Task: estimate the r2SCAN meta-GGA result for Mg₈Cu₂In [C2/m].
Answer: reflectance (450 nm) 83 %, reflectance (550 nm) 84 %, reflectance (633 nm) 84 % and reflectance (650 nm) 84 %

Q: What does RPA+ on r²SCAN's orbitals give for chlorine diffusing interstitially in zircon-type HfSiO₄ (charge state +1) (remark: The lowest form's or the saddle's largest moves, in the smaller cell and then in HSE06, add up to over 0.8 Å, so HSE06's value is less sure; this method missed its lab check)?
A: The migration barrier (along [0 0 1]) is 0.31 eV.